crystal	symmetry	method	remark	result
magnesium telluride	R$\bar{3}$m, rhombohedral	rVV10	-	unit cell volume (hexagonal axes, 12 atoms) 400.8 Å³; volume per atom 33.40 Å³
BaTiPN	P4/nmm	PBEsol	-	volume of the unit cell (8 atoms) 155.4 Å³
zirconium ditelluride	P$\bar{3}$m1, trigonal	LDA	-	unit-cell volume (Z = 1) 85.56 Å³
gallium aluminum antimonide GaAl$_2$Sb$_3$	I$\bar{4}$m2, tetragonal	PBEsol	-	volume of the conventional unit cell 347.8 Å³; number of atoms in the cell 12
Ir1 Li1 S1 Se1	R3m, rhombohedral	r2SCAN	-	cell volume (hexagonal axes, Z = 3) 253.5 Å³; volume per atom 21.13 Å³
C14 YOs2	P63/mmc	PBEsol	-	unit cell volume 210.3 Å³; number of atoms in the cell 12; volume per atom 17.52 Å³
Au-Cu-Ga compound Au$_2$CuGa	P4/mmm, tetragonal	PET-OMat-S (machine-learned potential)	-	unit cell volume 63.81 Å³; number of atoms in the cell 4
W-Mo-Ni compound WMo$_2$Ni	I4/mmm, tetragonal	OFR2	-	unit cell volume (8 atoms) 115.0 Å³
nickel cadmium boride Ni$_7$Cd$_2$B$_7$	Imma, orthorhombic	r2SCAN	-	cell volume 616.3 Å³; number of formula units Z 4; volume per atom 9.630 Å³
fcc gold	-	EAM (force field)	-	volume of the unit cell 71.63 Å³; number of atoms in the cell 4
Au1 H1 Se1	P$\bar{1}$, triclinic	r²SCAN+rVV10	-	conventional cell volume (6 atoms) 126.2 Å³
Mg-Zr-Zn compound Mg$_{14}$ZrZn	P$\bar{6}$m2, hexagonal	r2SCAN	-	unit cell volume 349.8 Å³; number of atoms in the cell 16
rubidium lithium oxide RbLiO	P4/nmm, tetragonal	PET-OMat-S (machine-learned potential)	-	unit cell volume 109.2 Å³; number of formula units Z 2
CrV2O5	Cc	r²SCAN+U	-	volume of the unit cell 325.1 Å³; number of atoms in the cell 32
Pt7Ni	I4/mmm	PBEsol	not the ground state	volume of the unit cell 232.6 Å³; number of formula units Z 2
niobium diselenide	R$\bar{3}$m, rhombohedral	PBE+D3(BJ)	-	volume of the unit cell (hexagonal axes, Z = 3) 191.8 Å³; volume per atom 21.31 Å³